{"formula": "Lu₄MgNi", "sg": "#216", "xc": "DFT-r2SCAN", "density [g/cm³]": 8.90, "energy above competing phases [meV/atom]": -6, "cohesive energy [eV/atom]": 4.14, "states at Fermi level [per eV per atom]": 1.15}
{"formula": "potassium permanganate", "sg": "#62", "xc": "DFT-r2SCAN", "density [g/cm³]": 2.80, "energy above competing phases [meV/atom]": 23, "cohesive energy [eV/atom]": 4.13, "experimental value": "density 2.7032 g/cm³ (printed as specific gravity), cohesive energy 2203.8 kJ/mol (enthalpy of atomisation at 298 K)"}
{"formula": "VMn₂Zn", "sg": "#225", "xc": "DFT-PBEsol", "density [g/cm³]": 7.84, "states at Fermi level [per eV per atom]": 0.30}
{"formula": "Cs2SiTe3", "sg": "C2/m", "xc": "DFT-r2SCAN", "density [g/cm³]": 3.89, "energy above competing phases [meV/atom]": 34, "cohesive energy [eV/atom]": 2.96}
{"formula": "W₄Fe₃Co₂Si₃", "sg": "#38", "xc": "DFT-r2SCAN", "density [g/cm³]": 12.49, "cohesive energy [eV/atom]": 5.99, "states at Fermi level [per eV per atom]": 0.64}
{"formula": "BeSe", "sg": "Fm-3m", "xc": "DFT-r2SCAN", "density [g/cm³]": 4.91, "energy above competing phases [meV/atom]": 610, "cohesive energy [eV/atom]": 3.49, "experimental value": "BeSe (F-43m): cohesive energy 725 kJ/mol, or 3.76 eV per atom (heats of formation); BeSe (sphalerite, F-43m): density 4.315 g/cm³"}
{"formula": "LaGdI₆", "sg": "#146", "xc": "DFT-r2SCAN", "density [g/cm³]": 4.48, "energy above competing phases [meV/atom]": 16, "cohesive energy [eV/atom]": 3.62}
{"formula": "PHSF₂", "sg": "#14", "xc": "r²SCAN+D4", "density [g/cm³]": 2.08}
{"formula": "SnWO₃F₂", "sg": "#1", "xc": "DFT-r2SCAN", "density [g/cm³]": 5.78, "energy above competing phases [meV/atom]": 53, "cohesive energy [eV/atom]": 5.38}
{"formula": "CeOsGa", "sg": "C2/m", "xc": "DFT-r2SCAN", "density [g/cm³]": 10.89, "energy above competing phases [meV/atom]": -11, "cohesive energy [eV/atom]": 5.47, "states at Fermi level [per eV per atom]": 0.28}
{"formula": "Zr₃Sc", "sg": "#221", "xc": "DFT-PBEsol", "density [g/cm³]": 5.940, "mean distance to the nearest neighbour [Å]": 3.158, "lattice constant a [Å]": 4.466, "mean distance from the Sc site to its 12 nearest neighbours [Å]": 3.158}
{"formula": "LiScZrO₄", "sg": "#31", "xc": "DFT-r2SCAN", "density [g/cm³]": 4.12, "cohesive energy [eV/atom]": 6.65}